Calculations on palladium(II) fluoride (space group P2₁/c) with r2SCAN meta-GGA yield an effective mass of electrons along the crystallographic b axis of 4.4 m0, an effective mass of electrons at an angle of 5° to the crystallographic c axis of 5.3 m0 and an electron mass in a direction 5° away from the perpendicular to the b–c plane of 36 m0.
With r²SCAN + spin-orbit coupling, we obtain for Ca2CuZn2P3 (space group P63/mmc) (remark: The undoped crystal's own electrons and holes change the coefficient by 10 μV/K or more up to 10¹⁹ per cm³ at 600 K and up to 10¹⁹ at 900 K, and the second set's often at heavier doping and lower temperature too. Those values hang on the gap, and on giving electrons and holes the same relaxation time. r2SCAN usually makes a gap too narrow. HSE06 gives these bands a gap of 0.88 eV) a thermopower S (undoped, T = 300 K) of 123 μV/K, a thermopower S (undoped, T = 600 K) of 47 μV/K and a thermopower S (undoped, T = 900 K) of 28 μV/K.